First-principles data

At the rev-vdW-DF2 level, tetragonal pentavanadium trisilicide shows a volume of the unit cell of 412.5 Å³ and a number of formula units Z of 4.
According to DFT (PBEsol), Be3NiO (space group P-4m2) has a volume of the unit cell (80 atoms) of 627.2 Å³.
According to r2SCAN meta-GGA, Ga2Fe (space group P42/mmc) has a volume of the unit cell (Z = 4) of 182.3 Å³.
At the r2SCAN meta-GGA level, Al3Zr2 (space group Cmmm) shows a cell volume (Z = 2) of 185.1 Å³.